cadmium zirconate (No. 62) was studied in derived from perturbation theory for the dielectric response (r2SCAN), where its largest principal refractive index equals 2.22 and its largest principal Born charge of Zr equals 6.18 e.
Zr(OH)2F2·5H2O (No. 13) was studied in derived from perturbation theory for the dielectric response (r2SCAN), where its largest principal refractive index equals 1.58 and its largest principal Born charge of Zr equals 5.42 e.
Bi3Te2Cl10 (No. 2) was studied in derived from perturbation theory for the dielectric response (r2SCAN), where its largest principal refractive index equals 2.23 and its mean Born charge of Bi equals 4.53 e.